LDA gives ordered Ta0.5Nb0.5C (P4/mmm) a volume per atom of 11 A^3/atom.